DFT results

Mg2ScLa [Fm-3m]
functional: r²SCAN
modulus of rigidity: 25.3 GPa
elastic modulus (E): 63.0 GPa
Poisson's ratio ν: 0.24
D_calc: 3.54 g/cc
inverse volume compressibility: 41.1 GPa
universal anisotropy factor A_U: 2.3

Rh2ZrCa [P4/mmm]
functional: r²SCAN
modulus of rigidity: 42.0 GPa
elastic modulus (E): 112 GPa
Poisson's ratio ν: 0.33
D_calc: 7.42 g/cc
inverse volume compressibility: 106 GPa
universal anisotropy factor A_U: 0.30

Rh3Se8 [R-3]
functional: r²SCAN
modulus of rigidity: 54 GPa
elastic modulus (E): 135 GPa

Al2GeSe [I-42d]
functional: r²SCAN
modulus of rigidity: 35.6 GPa
elastic modulus (E): 89.8 GPa
Poisson's ratio ν: 0.26
D_calc: 3.60 g/cc
inverse volume compressibility: 62.9 GPa
universal anisotropy factor A_U: 0.56

InKRb2F6 [Fm-3m]
functional: r²SCAN
modulus of rigidity: 14.0 GPa
elastic modulus (E): 37.5 GPa
Poisson's ratio ν: 0.34
D_calc: 3.84 g/cc
inverse volume compressibility: 38.5 GPa
universal anisotropy factor A_U: 4.6

Y2Sc3Rh2 [C2/m]
functional: r²SCAN
modulus of rigidity: 26.6 GPa
elastic modulus (E): 70.7 GPa
Poisson's ratio ν: 0.33
D_calc: 5.35 g/cc
inverse volume compressibility: 68.5 GPa
universal anisotropy factor A_U: 0.48

α-ThSi2-type SrSi2
functional: r²SCAN
modulus of rigidity: 42 GPa
elastic modulus (E): 102 GPa

Cu3ScO6 [Ia-3]
functional: r2SCAN+U
modulus of rigidity: 28 GPa
elastic modulus (E): 70 GPa

Eu2In [Pnma]
functional: r²SCAN
modulus of rigidity: 13.4 GPa
elastic modulus (E): 34.3 GPa
Poisson's ratio ν: 0.28
D_calc: 6.86 g/cc
inverse volume compressibility: 24.8 GPa
universal anisotropy factor A_U: 0.46

NbTi2B6 [P6/mmm]
functional: r²SCAN
modulus of rigidity: 254 GPa
elastic modulus (E): 581 GPa
Poisson's ratio ν: 0.15
D_calc: 5.34 g/cc
inverse volume compressibility: 272 GPa
universal anisotropy factor A_U: 0.14

AlGaZn2Sr [I4mm]
functional: r²SCAN
modulus of rigidity: 36.9 GPa
elastic modulus (E): 91.6 GPa
Poisson's ratio ν: 0.24
D_calc: 5.10 g/cc
inverse volume compressibility: 58.8 GPa
universal anisotropy factor A_U: 0.25

Nb2TiSb [P42/mmc]
functional: r²SCAN
modulus of rigidity: 42.9 GPa
elastic modulus (E): 118 GPa
Poisson's ratio ν: 0.38
D_calc: 8.13 g/cc
inverse volume compressibility: 161 GPa
universal anisotropy factor A_U: 4.2

Cd4HgO5 [C2/m]
functional: r²SCAN
modulus of rigidity: 38.6 GPa
elastic modulus (E): 106 GPa
Poisson's ratio ν: 0.38
D_calc: 9.12 g/cc
inverse volume compressibility: 145 GPa
universal anisotropy factor A_U: 0.26

Ga4Rh2Zr3 [P-6]
functional: r²SCAN
modulus of rigidity: 52.7 GPa
elastic modulus (E): 141 GPa
Poisson's ratio ν: 0.34
D_calc: 8.14 g/cc
inverse volume compressibility: 146 GPa
universal anisotropy factor A_U: 2.2

CuFeSb2 [P-3m1]
functional: r²SCAN
modulus of rigidity: 34.4 GPa
elastic modulus (E): 90.7 GPa
Poisson's ratio ν: 0.32
D_calc: 7.80 g/cc
inverse volume compressibility: 82.7 GPa
universal anisotropy factor A_U: 0.27

CdMgTe2 [R3m]
functional: r2SCAN+rVV10
modulus of rigidity: 13.3 GPa
elastic modulus (E): 35.9 GPa
Poisson's ratio ν: 0.35
D_calc: 4.79 g/cc
inverse volume compressibility: 40.5 GPa
universal anisotropy factor A_U: 0.98

MnScGe [P-62m]
functional: r²SCAN
modulus of rigidity: 65 GPa
elastic modulus (E): 158 GPa

NbTaTi [P3m1]
functional: r²SCAN
modulus of rigidity: 50.2 GPa
elastic modulus (E): 136 GPa
Poisson's ratio ν: 0.35
D_calc: 10 g/cc
inverse volume compressibility: 152 GPa

Sc4S [R-3m]
functional: r²SCAN
modulus of rigidity: 36.1 GPa
elastic modulus (E): 91.3 GPa
Poisson's ratio ν: 0.27
D_calc: 3.08 g/cc
inverse volume compressibility: 65.3 GPa
universal anisotropy factor A_U: 1.7

Mo2TlO2Cl7 [Pmmn]
functional: r2SCAN+U+rVV10
modulus of rigidity: 9.0 GPa
elastic modulus (E): 22.7 GPa
Poisson's ratio ν: 0.27
D_calc: 3.89 g/cc
inverse volume compressibility: 15.7 GPa
universal anisotropy factor A_U: 0.33

CoNi4Rh2Ir [P2/m]
functional: r²SCAN
modulus of rigidity: 119 GPa
elastic modulus (E): 307 GPa
Poisson's ratio ν: 0.29
D_calc: 11.9 g/cc
inverse volume compressibility: 240 GPa
universal anisotropy factor A_U: 0.60

Mo3WV [Cmcm]
functional: r²SCAN
modulus of rigidity: 120 GPa
elastic modulus (E): 313 GPa
Poisson's ratio ν: 0.30
D_calc: 11.4 g/cc
inverse volume compressibility: 267 GPa
universal anisotropy factor A_U: 0.32

Nb2Au3 [I4/mmm]
functional: r²SCAN
modulus of rigidity: 57.1 GPa
elastic modulus (E): 155 GPa
Poisson's ratio ν: 0.36
D_calc: 14.8 g/cc
inverse volume compressibility: 179 GPa
universal anisotropy factor A_U: 0.35

AlW2V5 [I4/mmm]
functional: r²SCAN
modulus of rigidity: 92.5 GPa
elastic modulus (E): 243 GPa
Poisson's ratio ν: 0.31
D_calc: 9.58 g/cc
inverse volume compressibility: 218 GPa
universal anisotropy factor A_U: 0.04